Simulation summary

GGA-PBEsol run on Mn4Fe2Si3Ge3 (space group Imm2) finished: cell volume V = 330.5 Å³, number of formula units Z = 2
SevenNet-0 (machine-learned potential) run on B31 manganese monophosphide finished: volume of the conventional unit cell (Z = 4) = 94.55 Å³
r²SCAN run on trigonal ZrMoSiC₃ (space group P3m1, trigonal) finished: unit cell volume (12 atoms) = 158.1 Å³, volume per atom = 13.18 Å³
PET-OMAD-S (machine-learned potential) run on tetragonal Ag₂ZnSiS₄ (space group I4̄, tetragonal) finished: volume of the unit cell = 322.7 Å³, number of atoms in the cell = 16, volume per atom = 20.17 Å³
r2SCAN+U run on melilite-type K₂CoV₂O₇ finished: cell volume (24 atoms) = 398.6 Å³
r²SCAN run on orthorhombic Fr₃KBr₂Cl₂ (space group Cmmm, orthorhombic) finished: cell volume = 719.2 Å³, number of formula units Z = 2
GGA-PBEsol run on hexagonal Zr₂VC (space group P6₃/mmc, hexagonal) finished: volume of the unit cell (Z = 2) = 127.5 Å³, volume per atom = 15.93 Å³
r²SCAN run on Sc4Pt5In (space group P4/mmm) finished: unit cell volume = 177.4 Å³, number of formula units Z = 1
LDA run on tetragonal U₂PtC₂ (space group I4/mmm, tetragonal) finished: unit-cell volume (10 atoms) = 147.2 Å³
r²SCAN run on rhombohedral DyCu₃S₃ (space group R3̄, rhombohedral) finished: cell volume V (hexagonal axes, Z = 6) = 730.8 Å³
PET-OMat-S (machine-learned potential) run on hexagonal HfMoN₂ (space group P6̄m2, hexagonal) finished: volume of the unit cell = 88.76 Å³, number of atoms in the cell = 8
GGA-PBEsol run on Rh2NiAl4 (space group R-3m) finished: unit-cell volume (hexagonal axes) = 295.8 Å³, number of atoms in the cell = 21
r²SCAN run on orthorhombic dicobalt nitride (Co₂N) (space group Pnnm, orthorhombic) finished: conventional cell volume = 54.96 Å³, number of atoms in the cell = 6
HISS run on hexagonal Ti₂Sn (space group P6₃/mmc, hexagonal) finished: conventional cell volume = 106.4 Å³, number of atoms in the cell = 6
r2SCAN+U run on VOF (space group P2/m) finished: cell volume V = 194.4 Å³, number of atoms in the cell = 18, volume per atom = 10.80 Å³
PBE+D3(BJ) run on In4Te2SeS (space group P3m1) finished: unit cell volume = 250.0 Å³, number of formula units Z = 1